Q: What does r²SCAN give for tetragonal Cu3 Ni1 (I4/mmm)?
A: The interband ε_2 at 0.5 eV is 20, the interband ε_2 at 0.75 eV is 34, the interband ε_2 at 1 eV is 36, the interband ε_2 at 1.25 eV is 27, the interband ε_2 at 1.5 eV is 23 and the interband ε_2 at 2 eV is 19.